DFT (r2SCAN) gives Ti3BeB4C(130) surface (space group Amm2) a surface formation energy of 3.11 J m-2. r2SCAN+rVV10 predicts that ilmenite-type KSbO3(0001) surface has a surface formation energy of 0.38 J m-2. DFT (r2SCAN) gives Ti2FeCoSb2(11-20) surface (space group R3m) a surface formation energy of 1.65 J m-2. OFR2 gives the (11-20) surface of Ga4AlPSb4 (space group R3m) (8.5 Å film) (remark: doubtful: it includes the strain energy of another functional's geometry) a surface formation energy of 0.56 J m-2. r2SCAN+rVV10 gives the (110) surface of Cu2In2Se3S (space group C2) a surface formation energy of 0.58 J m-2. DFT (r2SCAN) gives Lu3Mg2GaGe2O12(1-12) surface (space group P1) a surface formation energy of 1.50 J m-2. DFT (r2SCAN) predicts that the (20-21) surface of ZrIrSn (space group P-62m) has a surface formation energy of 1.54 J m-2. DFT (r2SCAN) predicts that the (10-10) surface of BaPt (space group P63/mmc) (ending in Ba over 2 Pt) has a surface formation energy of 0.60 J m-2. DFT (r2SCAN) predicts that B2 SrS(110) surface (top layer SrS, then SrS) has a surface formation energy of 0.63 J m-2. DFT (r2SCAN) predicts that Ba6Sb3O2(40-3) surface (space group C2/m) has a surface formation energy of 0.34 J m-2. DFT (r2SCAN) gives the (10-12) surface of Ti4AlC3 (space group P63/mmc) a surface formation energy of 2.35 J m-2. r2SCAN+rVV10 gives As3Se2(01-15) surface (space group R-3m) (remark: perhaps lowered by a distortion) a surface formation energy of 0.23 J m-2. DFT (r2SCAN) predicts that ScCo6Ge6(0001) surface (space group P6/mmm) has a surface formation energy of 1.69 J m-2. DFT (r2SCAN) gives Ca2Nb2O7(110) surface (space group Cmc21) (top layer O, then Nb and O) a surface formation energy of 1.04 J m-2. DFT (r2SCAN) predicts that the (11-20) surface of MgYPt4Al2 (space group R-3m) (8.6 Å film) has a surface formation energy of 1.48 J m-2. r2SCAN+rVV10 predicts that RbTbTe2(0001) surface (space group R-3m) (remark: may be polar) has a surface formation energy of 0.95 J m-2. r2SCAN+U gives FeSbO3(201) surface (space group Pnma) (remark: perhaps lowered by a distortion) a surface formation energy of 0.26 J m-2. DFT (PBEsol) gives Re3Ni(111) surface (space group Pm-3m) (NM calculation) a surface formation energy of 2.82 J m-2. r2SCAN+rVV10 gives GeTeSe(10-2) surface (space group P21/m) a surface formation energy of 0.29 J m-2. PET-OMAD-S (machine-learned potential) gives Sr2Pd2Al(100) surface (space group Fdd2) (7.7 Å thin film) a surface formation energy of 0.85 J m-2. DFT (r2SCAN) gives Mg2HgO3(10-11) surface (space group P-3m1) a surface formation energy of 0.81 J m-2. hybrid DFT (HSE06) predicts that the (11-20) surface of Ru3Ir (space group P-6m2) (6.7 Å film) (remark: doubtful: it includes the strain energy of another functional's geometry) has a surface formation energy of 3.74 J m-2. DFT (r2SCAN) predicts that Ba2RhH6(211) surface (space group I4/mmm) (remark: perhaps lowered by a distortion) has a surface formation energy of 0.52 J m-2. DFT (r2SCAN) predicts that the (110) surface of V5B6 (space group I41/amd) has a surface formation energy of 3.39 J m-2. r2SCAN+rVV10 gives La4PbSb2(100) surface (space group I-42d) a surface formation energy of 0.94 J m-2. r2SCAN+rVV10 predicts that RbLuS2(10-14) surface (space group R-3m) (top layer S, then RbLu) has a surface formation energy of 0.52 J m-2. DFT (r2SCAN) predicts that Rb2C2O4(201) surface (space group Pbam) has a surface formation energy of 0.23 J m-2. r2SCAN+U gives the (001) surface of LiNiVO4 (space group Imma) a surface formation energy of 0.88 J m-2. DFT (r2SCAN) predicts that the (10-12) surface of V2GaN (space group P63/mmc) has a surface formation energy of 1.81 J m-2. r2SCAN+rVV10 predicts that Cd2Sn2SbP3(201) surface (space group C2) has a surface formation energy of 0.70 J m-2. r2SCAN+rVV10 predicts that KBaCu2Sb2(001) surface (space group P4mm) has a surface formation energy of 0.30 J m-2. DFT (r2SCAN) gives L12 Fe3Ge(111) surface a surface formation energy of 1.79 J m-2.